Simulation summary

We ran r2SCAN+D3(BJ) on a sheet of Ti2Te2P (two layers, parallel, Te over Te) and found that its density of electronic states g(E) within roughly 0.2 eV on either side of the Fermi level is 0.398 states/eV per atom and its interlayer binding energy Eb of the two sheets is 0.307 J/m^2.
When VZrTiN3 (I4mm) (on the lattice of HfZrTiN3) is calculated with DFT-LDA, the density of electronic states g(E) within roughly 0.2 eV on either side of the Fermi level is 0.627 states/eV per atom and the largest single-site spin moment (m_max) is 0.025 μ_B.
We ran DFT-LDA on the (001) surface of Sr (Im-3m) (21.0 Å film) (remark: doubtful) and found that its density of electronic states g(E) within roughly 0.2 eV on either side of the Fermi level is 1.419 states/eV per atom.
When BaSn (Cmcm) is calculated with optB88-vdW, the density of electronic states g(E) within roughly 0.2 eV on either side of the Fermi level is 0.440 states/eV per atom and the mean Fermi velocity ⟨vF⟩ is 3.379 10⁵ m/s.
We ran DFT (PBE) on trigonal SrAl2Ge2 (#164) and found that its density of electronic states g(E) within roughly 0.2 eV on either side of the Fermi level is 0.114 states/eV per atom.
We ran DFT (PBEsol) on A15 Nb3Ga and found that its density of electronic states g(E) within roughly 0.2 eV on either side of the Fermi level is 1.491 states/eV per atom.
We ran DFT-LDA on a freestanding sheet of niobium(IV) selenide and found that its density of electronic states g(E) within roughly 0.2 eV on either side of the Fermi level is 0.867 states/eV per atom.
We ran DFT (PBEsol) on trigonal LaAl2Ge2 (#164) and found that its density of electronic states g(E) within roughly 0.2 eV on either side of the Fermi level is 0.371 states/eV per atom, its directionally averaged bare plasma frequency is 4.375 eV, its intraband plasma energy for polarisation parallel to the basal plane is 5.154 eV, its c-axis unscreened plasma energy is 2.074 eV, its ρ0λ averaged over transport directions is 17.87 10⁻¹⁶ Ω m² and its basal-plane resistivity scaling figure of merit (ρ0λ) is 13.24 10⁻¹⁶ Ω m².